formula, space group, case, theory, remark, result
In2Al2N3P, Pmm2, -, LDA, -, energy of formation -0.66 eV/atom
RhPt2CuAl8, P422, -, PBEsol+DMFT, -, largest lasting moment of a d shell in the paramagnet 0.033 μB; largest instantaneous moment of a d shell 1.087 μB
Li2B4O7, I41cd, at 600 K, r²SCAN, -, lattice thermal conductivity 2.2 W/(m K); isotopically pure lattice thermal conductivity 2.2 W/(m K); lattice thermal conductivity in 100 nm grains 2.0 W/(m K); lattice thermal diffusivity 0.59 mm²/s; isochoric heat capacity 3.68 MJ/(m³ K); heat capacity weighted anharmonic linewidth percent of frequency 7.5
Pd3V2S8, P-3m1, electron transport, HSE06 + spin-orbit coupling, -, Seebeck coefficient at 900 K (doping 1e+18 per cm³) -694 μV/K; Seebeck coefficient at 900 K (doping 1e+19 per cm³) -496 μV/K; Seebeck coefficient at 900 K (doping 1e+20 per cm³) -300 μV/K; Seebeck coefficient at 900 K (doping 1e+21 per cm³) -117 μV/K
SiHF3, Cmc21, at 4.5 GPa, HSE06+D3, without LO-TO splitting, top optical phonon 2456 cm-1
Bi2MgO4, C2/m, -, HSE06, -, calculated band gap 3.23 eV
Na2PuSe2S, C2/m, -, r²SCAN, -, mean Bader basin volume (Na) 9.7 Å³; mean Bader basin volume (Pu) 19.6 Å³; mean Bader basin volume (Se) 38.0 Å³; mean Bader basin volume (S) 34.9 Å³
C54 titanium disilicide, -, -, r²SCAN, -, net moment 0.00 μB/atom
MgRhCu2, I-4m2, -, PET-OMAD-S (machine-learned potential), without LO-TO splitting, top optical phonon 321 cm-1
ZnSb2F8, C2/m, -, r2SCAN+rVV10, -, electron mass within layers 0.91 m_e; electron density of states mass 2.2 m_e; effective density of conduction states at 300 K 8.3e+19 per cm³; distance to the next conduction band 0.96 eV; hole mass 2.0 m_e; hole mass within layers 1.5 m_e
Zr3Co2RuGa3, P-62m, -, r2SCAN + spin-orbit coupling, -, magnetic anisotropy energy 0.22 meV per magnetic atom
AsPO5, P212121, "neutral P vacancy defect (Vac(P)), P-rich", r²SCAN, -, defect formation energy 12.68 eV
Y(TeO3)F, P21/m, -, r2SCAN + spin-orbit coupling, -, valence spin splitting 0.00 meV; valence spin splitting coefficient α 0.00 eV Å; conduction spin splitting 0.00 meV; conduction spin splitting coefficient α 0.00 eV Å
Pb2O3 (lead sesquioxide), P21/c, electron transport, r2SCAN + spin-orbit coupling, -, highest power factor over relaxation time (300 K) 12 ×10¹⁰ W/(m K² s); highest power factor over relaxation time (600 K) 24 ×10¹⁰ W/(m K² s); highest power factor over relaxation time (900 K) 32 ×10¹⁰ W/(m K² s)
Mn2CrTiTe6, R3, -, r2SCAN+rVV10, -, resistivity times mean free path along worst axis 54.9 ×10⁻¹⁶ Ω m²; spin polarisation of current 78 %
Zr6Sn2O, P4/mnc, -, r²SCAN, -, colour CIELAB (L*) 75; colour CIELAB (a*) 2; colour CIELAB (b*) 2; colour CIELAB (C*) 3